ordered CdTe0.5Se0.5 (P-4m2), Te interstitial by HSE06 → transition level above valence band (+2/+1) 0.12 eV, transition level below conduction band (+2/+1) 1.23 eV, transition level above valence band (+1/0) 0.31 eV, transition level below conduction band (+1/0) 1.05 eV
Sr2AlWO6 (I4/mmm) by r2SCAN+U → sizes of spin moments (with spin-orbit coupling, W) 0.39 μB
KCu2F5 (Imma) by r2SCAN+U → electrons per atom (filled shells, K 3p) 6.0, band centre from the valence band top (filled shells, K 3p) -10.86 eV, electrons per atom (filled shells, Cu 3d) 9.1, band centre from the valence band top (filled shells, Cu 3d) -3.34 eV, electrons per atom (filled shells, F 2p) 5.7, band centre from the valence band top (filled shells, F 2p) -3.13 eV
Na2CuRhF8 (P-1) by r²SCAN → energy above hull 23 meV/atom, cohesive energy 3.76 eV/atom, density 3.82 g/cm³